First-principles data

1. filled skutterudite LaRu4P12: r2SCAN shear modulus 110 GPa, Young's modulus 272 GPa